Within PBEsol, orthorhombic Na$_{2}$Rb$_{2}$TeSe [Imma] (remark: doubtful) is found to have a hole effective mass m$_{h}$* harmonically averaged over directions of 1.989 m₀.
orthorhombic potassium strontium vanadate [P2$_{1}$2$_{1}$2$_{1}$] was studied in r2SCAN, where its V$_{zz}$(K) equals -1.25 ×10²¹ V/m², its K-site field-gradient asymmetry parameter equals 0.85, its K quadrupolar coupling magnitude equals 1.83 MHz, its highest ν$_{NQR}$(K) equals 1.02 MHz, its V$_{zz}$(Sr) equals 4.98 ×10²¹ V/m² and its Sr-site field-gradient asymmetry parameter equals 0.83.
monoclinic RbH$_{2}$BrF$_{8}$ [C2/m] was studied in r2SCAN, where its electron effective mass along the a axis equals 13 m₀ and its effective electron mass in the b direction equals 20 m₀.
tetragonal GaAlP$_{2}$ [P$\bar{4}$m2] was studied in r2SCAN, where its atomic volume equals 20.4 Å3/atom.
Ag2CdZrS4 [I-42m] was studied in r2SCAN, where its conduction-band effective mass equals 0.89 m₀.
Within EAM (force field), tetragonal ZrTi$_{7}$Au$_{2}$Ag$_{2}$ [I4mm] ((001)-plane biaxial strain: +2.25%) (remark: doubtful: it relaxed to a cell whose proportions differ from the given one's by over 8%) is found to have an energy relative to the unstrained structure of 3.160 meV atom⁻¹ and an avg. in-plane stress (+ = tension) of 1.096 GPa.
cubic Li$_{8}$Cu$_{3}$AlSi$_{4}$ [P$\bar{4}$3m] was studied in r2SCAN, where its theoretical density equals 3.14 g cm⁻³, its signed distance to the hull of all other phases (positive above) equals -15 meV atom⁻¹, its cohesion energy equals 3.20 eV/atom and its N(E$_{F}$) equals 0.20 per eV per atom.
orthorhombic YTeBr [Pmmn] ((001)-plane biaxial strain: -1%) was studied in LDA, where its energy relative to the unstrained structure equals 2.076 meV atom⁻¹ and its avg. in-plane stress (+ = tension) equals -1.048 GPa.
Within SevenNet-0 (machine-learned potential), orthorhombic Ta$_{3}$Al$_{5}$ [Cmmm] is found to have an atomic volume of 16.5 Å3/atom.
Within r2SCAN, Sc6Sb3TeSe2 [C2/m] is found to have an unscreened Drude ħω_p of 3.91 eV, a minimum unscreened ħω_p over polarizations of 3.73 eV, an energy of the lowest plasmon mode of 16.58 eV, a solar-weighted absorptance of an optically thick sample of 59 %, a luminous transmittance of a 10 nm thick film of 42 % and a width of the photon-energy range with hyperbolic dispersion of 0.00 eV.
Within r2SCAN with HSE06 band edges, Fe on Ta's site in SrGaTaO5 [C2/c] is found to have a (+/0) thermodynamic transition level above the valence band edge of 0.92 eV, a (+/0) thermodynamic transition level below the conduction band edge of 4.31 eV, a (0/−) thermodynamic transition level above the valence band edge of 2.15 eV, a (0/−) thermodynamic transition level below the conduction band edge of 3.07 eV, a (−/2−) thermodynamic transition level above the valence band edge of 2.44 eV and a (−/2−) thermodynamic transition level below the conduction band edge of 2.79 eV.
rhombohedral PuHI$_{2}$ [R3m] was studied in r2SCAN+rVV10, where its occupied I 5p band center relative to the valence band maximum equals -2.65 eV.
monoclinic Pd$_{8}$SnSb$_{2}$ [C2/m] was studied in r2SCAN, where its unscreened Drude ħω_p equals 4.76 eV, its minimum unscreened ħω_p over polarizations equals 4.08 eV, its plasmonic quality factor −ε$_{1}$/ε$_{2}$ at 633 nm equals 0.31, its solar-weighted absorptance of an optically thick sample equals 38 %, its luminous transmittance of a 10 nm thick film equals 28 % and its width of the photon-energy range with hyperbolic dispersion equals 0.00 eV.
Within r2SCAN shifted to the HSE06 gap+SOC, orthorhombic Bi$_{4}$O$_{4}$I$_{3}$Cl [Amm2] is found to have a calculated excess of the optical onset over the energy gap of 0.29 eV, a lowest photon energy with direct absorption coefficient α$_{dir}$ ≥ 10 μm⁻¹ of 2.82 eV, an absorption coefficient at 589 nm from direct transitions of 0.51 per μm and a theoretical maximum power conversion efficiency of a 0.5 μm thick solar cell from direct absorption of 17.1 %.
Within r2SCAN+rVV10, monoclinic La$_{6}$BiAs$_{5}$ [C2/m] is found to have a DOS at the Fermi level of 0.037 per eV per atom.
Within r2SCAN, the 193Ir Mössbauer spectrum of tetragonal Mo$_{2}$IrB$_{2}$ [P4/mbm] is found to have an iridium isomer shift referenced to metallic iridium of 0.90 mm/s.
Within r2SCAN, tetragonal RbLiOsO$_{4}$ [I$\bar{4}$] is found to have an electron effective mass for density of states calculations of 8.8 m₀, a N$_{C}$ (300 K) of 6.5e+20 per cm³, an E$_{CB2}$ − E$_{CB1}$ of 0.42 eV, an effective hole mass of 25 m₀, a m*$_{DOS}$,h of 26 m₀ and an effective valence band density of states (300 K) of 3.3e+21 per cm³.
Within r2SCAN, La2CuSi3 [Fmmm] is found to have a DOS at the Fermi level of 0.31 per eV per atom.
trigonal Rb$_{2}$GdTbS$_{4}$ [P$\bar{3}$m1] was studied in r2SCAN+rVV10, where its electron effective mass for density of states calculations equals 1.2 m₀, its N$_{C}$ (300 K) equals 3.2e+19 per cm³, its energy distance to the next-lowest conduction band with the same spin orientation equals 0.02 eV, its effective hole mass equals 1.2 m₀, its m*$_{DOS}$,h equals 3.6 m₀ and its effective valence band density of states (300 K) equals 1.7e+20 per cm³.
Within r2SCAN, a (10$\bar{1}$)-oriented monoclinic V$_{3}$Si$_{2}$O$_{8}$ surface [P2$_{1}$/c] is found to have a work function φ of 4.94 eV.
rhombohedral Gd$_{2}$(CN$_{2}$)$_{3}$ [R$\bar{3}$c] was studied in HSE06, where its calculated minimum direct energy gap equals 5.30 eV.
Within r2SCAN+rVV10, C6H18B3Cl6N3Si3 [R3c] is found to have a distance to the convex hull of 49 meV atom⁻¹, a cohesion energy of 4.33 eV/atom and a theoretical density of 1.56 g cm⁻³.
Within r2SCAN, Pt6Ge5 [P21/m] is found to have an elastic constant C$_{46}$ of 0.5 GPa.
Ti2CAs [P63/mmc] was studied in r2SCAN, where its electron occupation of the 3d subshell per titanium atom equals 2.8, its mean energy of the filled titanium 3d states measured from the Fermi level equals -2.62 eV, its electron occupation of the 2p subshell per carbon atom equals 3.4, its mean energy of the filled carbon 2p states measured from the Fermi level equals -3.39 eV, its electron occupation of the 4s subshell per arsenic atom equals 1.6 and its mean energy of the filled arsenic 4s states measured from the Fermi level equals -11.30 eV.